Compound, Symmetry, Method, Result
AuGa, I4/mcm, r²SCAN, electric field gradient Vzz at Ga -5.55 ×10²¹ V/m²; (Vxx − Vyy)/Vzz at the Ga site 0.99; Ga quadrupolar coupling constant CQ (absolute value) 22.9 MHz; highest-frequency Ga NQR line 13.2 MHz
rhombohedral magnesium fluorosilicate, R-3, r²SCAN, electric field gradient Vzz at Mg -0.103 ×10²¹ V/m²; (Vxx − Vyy)/Vzz at the Mg site 0.00; Mg quadrupolar coupling constant CQ (absolute value) 0.497 MHz; highest-frequency Mg NQR line 0.149 MHz; electric field gradient Vzz at Si -0.069 ×10²¹ V/m²; (Vxx − Vyy)/Vzz at the Si site 0.00
tetragonal NbSiSb, P4/nmm, r²SCAN, electric field gradient Vzz at Nb -5.82 ×10²¹ V/m²; (Vxx − Vyy)/Vzz at the Nb site 0.00; Nb quadrupolar coupling constant CQ (absolute value) 45.0 MHz; highest-frequency Nb NQR line 7.51 MHz; electric field gradient Vzz at Si -4.92 ×10²¹ V/m²; (Vxx − Vyy)/Vzz at the Si site 0.00
monoclinic Sc2Fe2CP2, C2/m, r²SCAN, electric field gradient Vzz at Sc 1.61 ×10²¹ V/m²; (Vxx − Vyy)/Vzz at the Sc site 0.46; Sc quadrupolar coupling constant CQ (absolute value) 8.59 MHz; highest-frequency Sc NQR line 1.80 MHz; electric field gradient Vzz at Fe -1.88 ×10²¹ V/m²; (Vxx − Vyy)/Vzz at the Fe site 0.19
trigonal Ba3MnTi2O8, P-3m1, r²SCAN+U, electric field gradient Vzz at Mn -2.47 ×10²¹ V/m²; (Vxx − Vyy)/Vzz at the Mn site 0.00; Mn quadrupolar coupling constant CQ (absolute value) 19.7 MHz; highest-frequency Mn NQR line 5.91 MHz; electric field gradient Vzz at Ti -4.61 ×10²¹ V/m²; (Vxx − Vyy)/Vzz at the Ti site 0.00
Y3AgSn3, C2/m, r²SCAN, electric field gradient Vzz at Ag 4.14 ×10²¹ V/m²; (Vxx − Vyy)/Vzz at the Ag site 0.24
Zn2VO4, Imma, r²SCAN+U, electric field gradient Vzz at V 4.84 ×10²¹ V/m²; (Vxx − Vyy)/Vzz at the V site 0.78; V quadrupolar coupling constant CQ (absolute value) 6.08 MHz; highest-frequency V NQR line 1.22 MHz
hexagonal CaNi2Rh3, P6/mmm, r²SCAN, electric field gradient Vzz at Ca 1.35 ×10²¹ V/m²; (Vxx − Vyy)/Vzz at the Ca site 0.00; Ca quadrupolar coupling constant CQ (absolute value) 1.33 MHz; highest-frequency Ca NQR line 0.286 MHz; electric field gradient Vzz at Ni 1.30 ×10²¹ V/m²; (Vxx − Vyy)/Vzz at the Ni site 0.00
trigonal BaSrNiF6, P-31c, r²SCAN+U, electric field gradient Vzz at Ba -1.24 ×10²¹ V/m²; (Vxx − Vyy)/Vzz at the Ba site 0.00; Ba quadrupolar coupling constant CQ (absolute value) 7.07 MHz; highest-frequency Ba NQR line 3.53 MHz; electric field gradient Vzz at Sr 7.40 ×10²¹ V/m²; (Vxx − Vyy)/Vzz at the Sr site 0.00
C28H20CoN8O12, C2, r²SCAN+rVV10, electric field gradient Vzz at Co 7.23 ×10²¹ V/m²; (Vxx − Vyy)/Vzz at the Co site 0.46; Co quadrupolar coupling constant CQ (absolute value) 73.4 MHz; highest-frequency Co NQR line 15.4 MHz
AgZnAlF6, P-31c, r²SCAN, electric field gradient Vzz at Al 0.23 ×10²¹ V/m²; (Vxx − Vyy)/Vzz at the Al site 0.00; Al quadrupolar coupling constant CQ (absolute value) 0.826 MHz; highest-frequency Al NQR line 0.248 MHz; electric field gradient Vzz at F -6.62 ×10²¹ V/m²; (Vxx − Vyy)/Vzz at the F site 0.57
orthorhombic LaMg5Ni2, Immm, r²SCAN, electric field gradient Vzz at La 10.0 ×10²¹ V/m²; (Vxx − Vyy)/Vzz at the La site 0.17; La quadrupolar coupling constant CQ (absolute value) 50.0 MHz; highest-frequency La NQR line 10.7 MHz; electric field gradient Vzz at Ni -1.59 ×10²¹ V/m²; (Vxx − Vyy)/Vzz at the Ni site 0.56
monoclinic Ba2GeS4, P21/m, r²SCAN+rVV10, electric field gradient Vzz at Ge 1.57 ×10²¹ V/m²; (Vxx − Vyy)/Vzz at the Ge site 0.73; Ge quadrupolar coupling constant CQ (absolute value) 7.46 MHz; highest-frequency Ge NQR line 1.19 MHz
trigonal BiNiAtO6, P-31c, r²SCAN+U, electric field gradient Vzz at Bi -7.28 ×10²¹ V/m²; (Vxx − Vyy)/Vzz at the Bi site 0.01; Bi quadrupolar coupling constant CQ (absolute value) 74.3 MHz; highest-frequency Bi NQR line 12.4 MHz; electric field gradient Vzz at Ni 0.27 ×10²¹ V/m²; (Vxx − Vyy)/Vzz at the Ni site 0.11
tetragonal TaRu, P4/mmm, r²SCAN, electric field gradient Vzz at Ta 1.73 ×10²¹ V/m²; (Vxx − Vyy)/Vzz at the Ta site 0.00; Ta quadrupolar coupling constant CQ (absolute value) 132 MHz; highest-frequency Ta NQR line 28.3 MHz; electric field gradient Vzz at Ru 2.39 ×10²¹ V/m²; (Vxx − Vyy)/Vzz at the Ru site 0.00
orthorhombic LaYCu4, Immm, r²SCAN, electric field gradient Vzz at Cu 6.27 ×10²¹ V/m²; (Vxx − Vyy)/Vzz at the Cu site 0.08; Cu quadrupolar coupling constant CQ (absolute value) 33.4 MHz; highest-frequency Cu NQR line 16.7 MHz
tetragonal Ti5AgZn4, P4/mmm, r²SCAN, electric field gradient Vzz at Ag -6.10 ×10²¹ V/m²; (Vxx − Vyy)/Vzz at the Ag site 0.00
rhombohedral Ba2PtCuZn6, R-3m, r²SCAN, electric field gradient Vzz at Ba -8.73 ×10²¹ V/m²; (Vxx − Vyy)/Vzz at the Ba site 0.00; Ba quadrupolar coupling constant CQ (absolute value) 49.8 MHz; highest-frequency Ba NQR line 24.9 MHz; electric field gradient Vzz at Cu 0.64 ×10²¹ V/m²; (Vxx − Vyy)/Vzz at the Cu site 0.00
monoclinic CaAg2GeBr6, C2/c, r²SCAN+rVV10, electric field gradient Vzz at Ge 1.18 ×10²¹ V/m²; (Vxx − Vyy)/Vzz at the Ge site 0.98; Ge quadrupolar coupling constant CQ (absolute value) 5.60 MHz; highest-frequency Ge NQR line 0.855 MHz
monoclinic CrGeOS, Cm, r²SCAN, electric field gradient Vzz at S -6.32 ×10²¹ V/m²; (Vxx − Vyy)/Vzz at the S site 0.68; S quadrupolar coupling constant CQ (absolute value) 10.6 MHz; highest-frequency S NQR line 5.69 MHz
rhombohedral K4BiPu3S8, R-3m, r²SCAN+rVV10, electric field gradient Vzz at Bi -7.97 ×10²¹ V/m²; (Vxx − Vyy)/Vzz at the Bi site 0.00; Bi quadrupolar coupling constant CQ (absolute value) 81.3 MHz; highest-frequency Bi NQR line 13.6 MHz
rhombohedral Ag6InCl12, R-3, r²SCAN+rVV10, electric field gradient Vzz at Ag -3.79 ×10²¹ V/m²; (Vxx − Vyy)/Vzz at the Ag site 0.61; electric field gradient Vzz at In 0.33 ×10²¹ V/m²; (Vxx − Vyy)/Vzz at the In site 0.00; In quadrupolar coupling constant CQ (absolute value) 6.25 MHz; highest-frequency In NQR line 1.04 MHz
hexagonal Zn3GaAl3, P63/m, r²SCAN, electric field gradient Vzz at Zn -1.41 ×10²¹ V/m²; (Vxx − Vyy)/Vzz at the Zn site 0.49; Zn quadrupolar coupling constant CQ (absolute value) 4.16 MHz; highest-frequency Zn NQR line 1.20 MHz; electric field gradient Vzz at Ga -0.24 ×10²¹ V/m²; (Vxx − Vyy)/Vzz at the Ga site 0.00
orthorhombic thallium(III) arsenate, Cmcm, r²SCAN, electric field gradient Vzz at Tl -24.3 ×10²¹ V/m²; (Vxx − Vyy)/Vzz at the Tl site 0.48; electric field gradient Vzz at As -3.09 ×10²¹ V/m²; (Vxx − Vyy)/Vzz at the As site 0.26; As quadrupolar coupling constant CQ (absolute value) 23.3 MHz; highest-frequency As NQR line 11.8 MHz